{"compound": "rhombohedral MgVO3", "space_group": "No. 148", "system": "spins ferromagnetic", "method": "r²SCAN+D3(BJ)-ATM", "formation energy from the elements [eV per atom]": -2.8}
{"compound": "kesterite-type Cu2ZnGeSe4", "method": "r²SCAN", "formation energy from the elements [eV per atom]": -0.4}